When Sr3CaAu (Pm-3m) is calculated with MACE-MPA-0 (machine-learned potential), the speed of sound (longitudinal, polycrystalline) is 2.972 km s⁻¹, the polycrystalline shear wave velocity is 1.635 km s⁻¹ and the Θ<sub>D</sub> (elastic) is 150.5 K. When Zr<sub>4</sub>AlGe<sub>7</sub> (I-4m2, #119) is calculated with DFT-r2SCAN, the shear elastic modulus is 83.3 GPa, the modulus of elasticity is 202 GPa, the Poisson's ratio is 0.21, the ρ<sub>calc</sub> is 6.87 g cm⁻³, the bulk modulus (K) is 116 GPa and the universal anisotropy index (5G_V/G<sub>R</sub> + K<sub>V</sub>/K<sub>R</sub> − 6) is 0.21. We ran DFT-r2SCAN on Pt<sub>9</sub>InSn<sub>2</sub> (P4/mmm, #123) and found that its average Pt Bader charge is -0.40 e, its average In Bader charge is 1.13 e and its average Sn Bader charge is 1.25 e. When Al4Te2SeS (R3m) is calculated with rVV10, the elastic stiffness constant C<sub>13</sub> is 12.64 GPa, the elastic stiffness constant C<sub>33</sub> is 35.24 GPa, the elastic stiffness constant C<sub>44</sub> is 9.30 GPa and the polycrystalline Poisson's ratio ν (Hill average) is 0.261.